Computed values

crystal; symmetry; method; lowest optical phonon at the zone centre (negative if imaginary) [cm⁻¹]
K2GaBiO4; P2/m; HISS+SOC; -133.7